Computed values

Boltzmann equation in PET-MAD, on a structure that the potential relaxed and DFT didn't, with Ti's mass set to 195 predicts that Pt3TiO8 (space group Pmc21) (temperature: 300, grain: 50, mass of: Ti, mass: 195.0) has an average κ$_{L}$ at 300 K (MLIP, BTE, one element's mass modified) of 23.85 W/mK, a largest eigenvalue of the κ$_{l}$ tensor at 300 K (Peierls–Boltzmann equation, machine-learned force field, mass of one species rescaled) of 34.85 W/mK, a lowest directional κ$_{L}$ at 300 K from the phonon Boltzmann transport equation using a machine-learning interatomic potential, with one element's mass modified of 13.38 W/mK, a κ$_{lat}$ anisotropy (max/min) at 300 K from the phonon BTE using an ML potential, with mass substitution on one element of 2.60, a MLIP-BTE mean phonon thermal conductivity κ$_{ph}$ at 300 K with no isotopic disorder and the atomic mass of one element replaced of 24.40 W/mK and a mean relative phonon linewidth at 300 K (BTE, machine-learning potential, one element's mass changed) of 0.61 %.